the study of doping limits (r2SCAN, against HSE06's band edges) run on LaAsO3 (P21/m) finished: p-type dopability limit above the valence band edge = 0.89 eV, n-type doping limit below the conduction band minimum = 1.03 eV